Simulation summary

At the LDA level, VSn$_{2}$S$_{3}$Se$_{3}$ [P3m1] (remark: another spin order may be lower) shows a net magnetic moment of 1.01 μB/formula unit. At the r2SCAN+U level, CaFe2Si4O12 [C2] shows a net magnetic moment of 0.00 μB/formula unit.